First-principles data

crystal  symmetry  functional  remark  DFT-RPBE transition state energy for dissociative chemisorption of N2 [eV]
CaTbTl2(100) surface  P4/mmm, no. 123  RPBE  on the TbTl side of (100), next to Tb and Tl, at a higher saddle than the lowest, with the bond at 1.40 Å  0.31